Calculated properties

revTPSS gives wurtzite InN a unit cell volume (Z = 2) of 62.84 Å³.
PET-MAD-S 1.6 (machine-learned potential) predicts that Al2GaSb4Sc (space group Cm) has a unit cell volume of 497.1 Å³ and a number of formula units Z of 2.
PBE predicts that AlCa2O6Ta (space group P4/mmm) has a unit cell volume (Z = 1) of 117.6 Å³ and a volume per atom of 11.76 Å³.
r2SCAN+rVV10 gives GeSTe (space group Cc) a unit cell volume (36 atoms) of 1114 Å³.
AM05 predicts that FISr (space group P4/nmm) has a unit cell volume of 169.7 Å³ and a number of atoms in the cell of 6.
HSE06 gives BH6Li (space group I41md) a unit cell volume (32 atoms) of 272.0 Å³.
HSE06 predicts that NiO3Zr (space group R-3) has a unit cell volume (hexagonal axes, 30 atoms) of 341.5 Å³ and a volume per atom of 11.38 Å³.
r2SCAN+D3(BJ)-ATM gives AuO2Y (space group R-3m) a unit cell volume (hexagonal axes, Z = 3) of 196.6 Å³.
r2SCAN+rVV10 predicts that K3SrAg (space group Cmcm) has a unit cell volume of 1113 Å³ and a number of formula units Z of 4.
r2SCAN+U gives K4NaGaV4O14 (space group P-4) a unit cell volume (24 atoms) of 412.6 Å³.
HSE06+D3 gives Bi2Cl2STe (space group Cm) a unit cell volume of 374.9 Å³ and a number of formula units Z of 2.
PBEsol predicts that AsBaO6Pd (space group P312) has a unit cell volume of 127.9 Å³ and a number of atoms in the cell of 9.
r2SCAN predicts that CuLiSe3Zr (space group P21/m) has a unit cell volume of 252.1 Å³ and a number of atoms in the cell of 12.
PBEsol predicts that fluorite-type O2Si has a unit cell volume of 94.71 Å³ and a number of formula units Z of 4.
r2SCAN predicts that CeLi2SSe2 (space group Cmmm) has a unit cell volume (Z = 2) of 287.2 Å³.
PBEsol gives CaGe2 (space group I4/mmm) a unit cell volume of 140.8 Å³ and a number of formula units Z of 2.